| crystal | space group | theory | result |
|---|---|---|---|
| RhPd2Be3 | P4/mmm | DFT-r2SCAN | mean Rh Bader volume 20.4 Å^3; mean Pd Bader volume 19.1 Å^3; mean Be Bader volume 2.3 Å^3 |
| ErHCl | R-3m, rhombohedral | r2SCAN+rVV10 | VLT (10 nm film) 49 %; energy width ΔE of the hyperbolic window 0.23 eV; average imaginary part of the interband relative permittivity (800–2500 nm) 4.6 |